## Ag<sub>3</sub>Mn(PO<sub>4</sub>)<sub>2</sub> (P-1)
r²SCAN+U and HSE06 results
ε<sub>inf</sub>: 3.86
lattice contribution to the static dielectric constant: 7.71
optical refractive index: 1.97
double refraction: 0.113
below-gap reflectance: 0.106
electronic polarizability: 19.9 Å³ per formula unit

## indium telluride InTe (P6<sub>3</sub>/mmc)
r²SCAN and r²SCAN+rVV10 results
ε<sub>inf</sub>: 8.34
lattice contribution to the static dielectric constant: 2.07
optical refractive index: 2.89
double refraction: 0.130
below-gap reflectance: 0.236
electronic polarizability: 12.2 Å³ per formula unit

## Sb<sub>4</sub>O<sub>5</sub>F<sub>2</sub> (P2<sub>1</sub>/c)
DFT-HSE06 results
ε<sub>inf</sub>: 3.84
optical refractive index: 1.96
double refraction: 0.146
below-gap reflectance: 0.105
electronic polarizability: 22.5 Å³ per formula unit

## SrLaAl3O7 (Cmm2)
DFT-HSE06 results
ε<sub>inf</sub>: 2.99
optical refractive index: 1.73
double refraction: 0.034
below-gap reflectance: 0.072
electronic polarizability: 15.5 Å³ per formula unit

## BaGa<sub>2</sub>Se<sub>2</sub>S<sub>2</sub> (Cccm)
DFT-HSE06 results
ε<sub>inf</sub>: 4.93
optical refractive index: 2.22
double refraction: 0.273
below-gap reflectance: 0.143
electronic polarizability: 25.7 Å³ per formula unit

## Sr2Cu2ZnO2Se2 (I4/mmm)
DFT-HSE06 results
ε<sub>inf</sub>: 5.93
optical refractive index: 2.44
double refraction: 0.046
below-gap reflectance: 0.175
electronic polarizability: 22.5 Å³ per formula unit

## FeSbF4 (C2/m)
r²SCAN+U shifted to the HSE06 gap results
ε<sub>inf</sub>: 35.0
589 nm refractive index: 1.96
long-wavelength refractive-index anisotropy: 8.002
birefringence Δn at 589 nm: 0.395
direct-transition absorption onset at α = 1 × 10⁴ cm⁻¹: 0.19 eV
calculated blueshift of the absorption onset from the bandgap: 0.00 eV

## Nb3Cl8 (P-3m1)
DFT-HSE06 results
ε<sub>inf</sub>: 5.82
optical refractive index: 2.41
double refraction: 0.769
below-gap reflectance: 0.171
electronic polarizability: 35.5 Å³ per formula unit